DFT results

formula  symmetry  theory  result
orthorhombic TaNb14Pt  Cmmm  r2SCAN meta-GGA  Nb–Nb nearest-neighbor distance 2.79 Å; nearest-neighbour Ta–Nb distance 2.80 Å; nearest-neighbour Nb–Pt distance 2.82 Å
tetragonal Ni6SiS2  I4mm  r2SCAN meta-GGA  nearest-neighbour Ni–S distance 2.12 Å; nearest-neighbour Ni–Si distance 2.43 Å; Ni–Ni nearest-neighbor distance 2.45 Å
tetragonal FrNa2NbSe4  I-42m  r2SCAN+rVV10  nearest-neighbour Nb–Se distance 2.41 Å; nearest-neighbour Na–Se distance 2.92 Å; nearest-neighbour Fr–Se distance 3.66 Å
sphalerite ZnTe  -  r2SCAN+rVV10  nearest-neighbour Zn–Te distance 2.63 Å
Na3Ca3GaSb4  P63mc  r2SCAN+rVV10  nearest-neighbour Ga–Sb distance 2.65 Å; nearest-neighbour Na–Sb distance 3.00 Å; nearest-neighbour Ca–Sb distance 3.23 Å
monoclinic K3UO4  P2/c  r2SCAN+U  nearest-neighbour U–O distance 2.07 Å; nearest-neighbour K–O distance 2.60 Å
rhombohedral Y4PdZn2Al  R-3m  r2SCAN meta-GGA  nearest-neighbour Y–Pd distance 2.99 Å; nearest-neighbour Y–Zn distance 3.02 Å; nearest-neighbour Y–Al distance 3.11 Å
Sr5Al5Sn  P-6m2  r2SCAN meta-GGA  Al–Al nearest-neighbor distance 2.71 Å; nearest-neighbour Sr–Al distance 3.34 Å; nearest-neighbour Sr–Sn distance 3.36 Å
Fr2Cu2TiS4  P42/mcm  r2SCAN+rVV10  nearest-neighbour Ti–S distance 2.27 Å; nearest-neighbour Cu–S distance 2.35 Å; nearest-neighbour Fr–S distance 3.62 Å
rhombohedral CaPu(BO3)2  R-3  r2SCAN+U  nearest-neighbour B–O distance 1.38 Å; nearest-neighbour Pu–O distance 2.26 Å; nearest-neighbour Ca–O distance 2.37 Å
Hf6SnBi  Pm-3  r2SCAN meta-GGA  Hf–Hf nearest-neighbor distance 2.77 Å; nearest-neighbour Hf–Sn distance 3.12 Å; nearest-neighbour Hf–Bi distance 3.14 Å
monoclinic Ba2Pd2Bi  C2/c  r2SCAN+rVV10  Pd–Pd nearest-neighbor distance 2.78 Å; nearest-neighbour Pd–Bi distance 2.89 Å; nearest-neighbour Ba–Pd distance 3.23 Å
cubic MgNiCuZn  F-43m  r2SCAN meta-GGA  nearest-neighbour Mg–Cu distance 2.56 Å; nearest-neighbour Mg–Ni distance 2.56 Å; nearest-neighbour Ni–Zn distance 2.56 Å
cubic RhAg7  Fm-3m  r2SCAN meta-GGA  Ag–Ag nearest-neighbor distance 2.87 Å; nearest-neighbour Rh–Ag distance 2.87 Å
tetragonal Na2LiAsS4  I-42m  r2SCAN meta-GGA  nearest-neighbour As–S distance 2.18 Å; nearest-neighbour Li–S distance 2.56 Å; nearest-neighbour Na–S distance 2.97 Å
trigonal RhSF  P3m1  r2SCAN+rVV10  nearest-neighbour Rh–S distance 2.23 Å; nearest-neighbour Rh–F distance 2.24 Å
tetragonal PdPt4Ag4  I4/mmm  r2SCAN meta-GGA  Pt–Pt nearest-neighbor distance 2.71 Å; Ag–Ag nearest-neighbor distance 2.82 Å; nearest-neighbour Pd–Ag distance 2.83 Å
orthorhombic CsLaCdS3  Cmcm  r2SCAN+rVV10  nearest-neighbour Cd–S distance 2.49 Å; nearest-neighbour La–S distance 2.90 Å; nearest-neighbour Cs–S distance 3.52 Å
orthorhombic Ba3SiN3H  Cmce  r2SCAN meta-GGA  nearest-neighbour Si–N distance 1.76 Å; nearest-neighbour Ba–N distance 2.57 Å; nearest-neighbour Ba–H distance 2.82 Å
tetragonal Sr2Ni3AuSb4  P-4m2  r2SCAN meta-GGA  nearest-neighbour Ni–Sb distance 2.53 Å; nearest-neighbour Au–Sb distance 2.72 Å; nearest-neighbour Sr–Sb distance 3.41 Å
tetragonal Mn5Si2  P4_12_12  r2SCAN meta-GGA  Mn–Mn nearest-neighbor distance 2.28 Å; nearest-neighbour Mn–Si distance 2.35 Å
LaZn2As2  P-3m1  r2SCAN meta-GGA  nearest-neighbour Zn–As distance 2.54 Å; nearest-neighbour La–As distance 3.12 Å
HfNbAl  Imma  r2SCAN meta-GGA  Nb–Nb nearest-neighbor distance 2.65 Å; Al–Al nearest-neighbor distance 2.69 Å; nearest-neighbour Hf–Al distance 3.12 Å
Na4Sc3AlO8  R-3m  r2SCAN meta-GGA  nearest-neighbour Al–O distance 2.00 Å; nearest-neighbour Sc–O distance 2.10 Å; nearest-neighbour Na–O distance 2.37 Å
monoclinic AgCoCl4  P2/c  r2SCAN+U+rVV10  nearest-neighbour Co–Cl distance 2.41 Å; nearest-neighbour Ag–Cl distance 2.44 Å
RbEuW2O8  C2/c  r2SCAN meta-GGA  nearest-neighbour W–O distance 1.78 Å; nearest-neighbour Eu–O distance 2.33 Å; nearest-neighbour Rb–O distance 2.89 Å
Ni2HfGe  P63/mmc  r2SCAN meta-GGA  nearest-neighbour Ni–Ge distance 2.42 Å; nearest-neighbour Ni–Hf distance 2.67 Å
tetragonal SrRuB  P4/nmm  r2SCAN+rVV10  nearest-neighbour Ru–B distance 2.10 Å; nearest-neighbour Sr–B distance 3.05 Å
tetragonal V6MoRu  P4/mmm  r2SCAN meta-GGA  nearest-neighbour V–Ru distance 2.59 Å; V–V nearest-neighbor distance 2.59 Å; nearest-neighbour V–Mo distance 2.60 Å
rhombohedral Ni3Sn2  R-3m  r2SCAN meta-GGA  Ni–Ni nearest-neighbor distance 2.52 Å; nearest-neighbour Ni–Sn distance 2.58 Å
monoclinic La8CoRh2Ir  P2/m  r2SCAN meta-GGA  nearest-neighbour La–Co distance 2.72 Å; nearest-neighbour La–Rh distance 2.84 Å; nearest-neighbour La–Ir distance 2.85 Å
rhombohedral RbIn3Cr2O8(OH)6  R-3m  r2SCAN meta-GGA  nearest-neighbour O–H distance 0.97 Å; nearest-neighbour Cr–O distance 1.62 Å; nearest-neighbour In–O distance 2.13 Å; nearest-neighbour Rb–O distance 2.99 Å